DFT results

crystal  method  remark  electronic dielectric constant  static relative permittivity
amorphous Zn42Ge30Si20In8 oxide  r²SCAN+rVV10  a learned potential made the glass  3.21  9.29